Calculations on Cd1 Te2 Zn1 in I-42d (carriers: electrons) with PBEsol, with HSE06's band energies yield an acoustic phonon contribution to electron resistivity (to the nearest 5%) of 5 % and an electron density-of-states effective mass (HSE06) of 0.10 m0.
With HSE06, we obtain for Li2 S4 Sb1 Y1 in Imma a calculated band gap E_g of 2.1 eV.
With r²SCAN, we obtain for Co1 Zn1 Zr1 in Cmcm a compression modulus of 132 GPa.
Calculations on HfFe6Ga6 in Immm with r²SCAN yield a G-modulus of 77.8 GPa, an E-modulus of 197 GPa, a Poisson ratio of 0.26, a density of 8.60 g/cm3, a bulk modulus of 139 GPa and an A_U of 0.41.
With r2SCAN+SOC, we obtain for free holes in F2 O1 Pb2 in P42/nmc a largest ratio of power factor to scattering time at 300 K of 15 ×10¹⁰ W/(m K² s), a largest ratio of power factor to scattering time at 600 K of 19 ×10¹⁰ W/(m K² s) and a largest ratio of power factor to scattering time at 900 K of 20 ×10¹⁰ W/(m K² s).
With r2SCAN+rVV10, we obtain for a TaN(10-10) (P-6m2)/CoAl2O4(100) junction a smallest cross-interface atomic separation of 1.86 angstrom and an interface dipole barrier of 1.40 eV.
With r²SCAN, we obtain for B6 Cu1 Sc2 in Pbam a volume of 9 Å³/atom.
Calculations on Au8 Si1 Sn2 in C2/m with HSE06 yield a calculated band gap E_g of 0.0 eV.
With r²SCAN, we obtain for Pd2 Pt5 Ti2 in C2/m an optical dielectric constant (real part, 633 nm) of 7.4 and an ε″(633 nm) of 33.
Calculations on FeOBr in Pmmn with r2SCAN+U+rVV10 shifted to the HSE06 gap yield a refractive index n_a at 589 nm of 2.60, a refractive index along the b axis at 589 nm of 2.31 and a RI at 589 nm (along c) of 2.40.
With r²SCAN, we obtain for KCr5S8 in C2/m (at 600 K) an ω at 50% κ_ph accumulation (100 nm grains) of 121 cm-1 and an ω at 90% κ_ph accumulation (100 nm grains) of 222 cm-1.
Calculations on Ga3 Ir4 Y2 Zr1 in P-4m2 with r²SCAN yield a dip position in the reflection spectrum of 550 nm and a reflectance R(λ_dip) of 46 %.
Calculations on Cu2 O3 Sn1 in Imm2 with r²SCAN yield a solar absorptance of an opaque sample of 74 %, a fraction of daylight transmitted by a 10-nm-thick film of 66 %, a hyperbolic spectral bandwidth Δ(ħω) of 0.00 eV and an interband ε_2 averaged over 800–2500 nm of 8.7.
Calculations on Br4 Cu1 Mg1 in C2/m with r2SCAN+rVV10 shifted to the HSE06 gap yield a long-wavelength refractive index of 2.19, an electronic dielectric constant of 4.80, a refractive index at 589 nm of 2.13, a birefringence in the long-wavelength limit of 0.117, a birefringence at a wavelength of 589 nm of 1.258 and a photon energy at which the direct absorption coefficient reaches 1 μm⁻¹ of 1.65 eV.
With r²SCAN, we obtain for LaAuGe in P63mc a critical temperature T_c (Coulomb pseudopotential μ* = 0.10) of 0.00 K and a critical temperature T_c (Coulomb pseudopotential μ* = 0.16) of 0.00 K.
With r²SCAN, we obtain for Ag9 Au2 Zn1 in P4/mmm a R at λ = 450 nm of 79 %, a R at λ = 550 nm of 86 %, a R at λ = 633 nm of 94 % and a R at λ = 650 nm of 95 %.